RuZn₃Hg₈Te₁₂ (P1)
functional: r²SCAN+rVV10
incompressibility: 46 GPa

AgZr₂Mg (P4mm), (001) facet
functional: r2SCAN meta-GGA
surface energy per unit area: 1.09 J/m²